DFT results

monoclinic GdZrF7 (P21) by PBE+U => unit cell volume (18 atoms) 298.6 Å³, volume per atom 16.59 Å³
hexagonal SrPt2Al9 (P6/mmm) by DFT-PBEsol => cell volume 228.5 Å³, number of atoms in the cell 12
trigonal Pd4Te3Se5 (P3m1) by PET-OMAD-S (machine-learned potential) => volume of the conventional unit cell (12 atoms) 250.0 Å³
In4P2AsSb (P-42m) by PET-OMAD-S (machine-learned potential) => unit cell volume 225.9 Å³, number of formula units Z 1
SrCa2MoO6 (P-1) by DFT-r2SCAN => unit cell volume (Z = 2) 289.8 Å³
monoclinic Fe7Co2Al3 (C2/m) by DFT-PBEsol => volume of the unit cell 269.4 Å³, number of atoms in the cell 24
orthorhombic W3Ti5Si6Ge2 (Pmm2) by DFT-PBEsol => unit-cell volume 236.2 Å³, number of atoms in the cell 16
V5FeC2 (Pmn21) by SevenNet-0 (machine-learned potential) => unit cell volume 170.7 Å³, number of atoms in the cell 16
orthorhombic Mn2Fe4PdNi5 (Pmm2) by PET-OMat-S (machine-learned potential) => unit-cell volume (Z = 1) 144.0 Å³
rhombohedral Zn3TlInSe6 (R3) by WC => unit cell volume (hexagonal axes) 848.8 Å³, number of atoms in the cell 33
Ca2SnTe3 (Immm) by PET-OMAD-S (machine-learned potential) => volume of the unit cell (Z = 2) 376.4 Å³
monoclinic AlVTe2O8 (P21/c) by vdW-DF-cx => conventional cell volume (48 atoms) 607.2 Å³